Calculated properties

At the r2SCAN level, Nb$_{4}$YS$_{8}$ (P6$_{3}$/mmc) shows a mean Bader effective charge Q$_{B}$ of Y of 2.03 e, a mean Bader effective charge Q$_{B}$ of Nb of 1.58 e and a mean Bader effective charge Q$_{B}$ of S of -1.04 e.
At the r2SCAN+rVV10 level, SbAsTe$_{3}$ (Pnma) shows a mean Bader effective charge Q$_{B}$ of Sb of 0.61 e, a mean Bader effective charge Q$_{B}$ of As of 0.19 e and a mean Bader effective charge Q$_{B}$ of Te of -0.27 e.
At the r2SCAN level, CoIr2 (Immm) shows a mean Bader effective charge Q$_{B}$ of Co of 0.46 e and a mean Bader effective charge Q$_{B}$ of Ir of -0.23 e.
At the r2SCAN level, TaNi8 (I4/mmm) shows a mean Bader effective charge Q$_{B}$ of Ta of 1.38 e and a mean Bader effective charge Q$_{B}$ of Ni of -0.17 e.
According to r2SCAN, Zn$_{2}$PtBaGe (I4mm) has a mean Bader effective charge Q$_{B}$ of Ba of 1.29 e, a mean Bader effective charge Q$_{B}$ of Pt of -1.19 e, a mean Bader effective charge Q$_{B}$ of Zn of 0.24 e and a mean Bader effective charge Q$_{B}$ of Ge of -0.59 e.
According to r2SCAN, Al$_{3}$Rh$_{2}$Sr$_{2}$ (C2/m) has a mean Bader effective charge Q$_{B}$ of Sr of 1.29 e, a mean Bader effective charge Q$_{B}$ of Rh of -2.91 e and a mean Bader effective charge Q$_{B}$ of Al of 1.08 e.
At the r2SCAN level, HfPd8Al2 (Immm) shows a mean Bader effective charge Q$_{B}$ of Hf of 1.84 e, a mean Bader effective charge Q$_{B}$ of Pd of -0.70 e and a mean Bader effective charge Q$_{B}$ of Al of 1.87 e.
At the r2SCAN level, PaRbCs$_{2}$F$_{8}$ (I$\bar{4}$m2) shows a mean Bader effective charge Q$_{B}$ of Cs of 0.93 e, a mean Bader effective charge Q$_{B}$ of Rb of 0.92 e, a mean Bader effective charge Q$_{B}$ of Pa of 3.28 e and a mean Bader effective charge Q$_{B}$ of F of -0.76 e.
According to r2SCAN, scheelite-type HfSiO$_{4}$ (I4$_{1}$/a) has a mean Bader effective charge Q$_{B}$ of Hf of 2.80 e, a mean Bader effective charge Q$_{B}$ of Si of 3.32 e and a mean Bader effective charge Q$_{B}$ of O of -1.53 e.
At the r2SCAN level, ScYS$_{3}$ (Pnma) shows a mean Bader effective charge Q$_{B}$ of Y of 2.06 e, a mean Bader effective charge Q$_{B}$ of Sc of 1.88 e and a mean Bader effective charge Q$_{B}$ of S of -1.31 e.
At the r2SCAN level, Sn$_{4}$AuNi$_{2}$ (R$\bar{3}$m) shows a mean Bader effective charge Q$_{B}$ of Ni of -0.45 e, a mean Bader effective charge Q$_{B}$ of Au of -0.78 e and a mean Bader effective charge Q$_{B}$ of Sn of 0.42 e.
According to r2SCAN, CsBe$_{2}$BO$_{3}$F$_{2}$ (R32) has a mean Bader effective charge Q$_{B}$ of Cs of 0.93 e, a mean Bader effective charge Q$_{B}$ of Be of 1.77 e, a mean Bader effective charge Q$_{B}$ of B of 2.42 e, a mean Bader effective charge Q$_{B}$ of O of -1.69 e and a mean Bader effective charge Q$_{B}$ of F of -0.91 e.
According to r2SCAN, AlAg$_{2}$ (Pnma) has a mean Bader effective charge Q$_{B}$ of Ag of -0.50 e and a mean Bader effective charge Q$_{B}$ of Al of 1.00 e.
At the r2SCAN level, TaP (I41md) shows a mean Bader effective charge Q$_{B}$ of Ta of 1.33 e and a mean Bader effective charge Q$_{B}$ of P of -1.33 e.
According to r2SCAN, RuScSb (P$\bar{6}$2m) has a mean Bader effective charge Q$_{B}$ of Sc of 1.56 e, a mean Bader effective charge Q$_{B}$ of Ru of -0.80 e and a mean Bader effective charge Q$_{B}$ of Sb of -0.77 e.
According to r2SCAN, Cu$_{3}$LaP$_{2}$ (C2/m) has a mean Bader effective charge Q$_{B}$ of La of 1.63 e, a mean Bader effective charge Q$_{B}$ of Cu of 0.16 e and a mean Bader effective charge Q$_{B}$ of P of -1.06 e.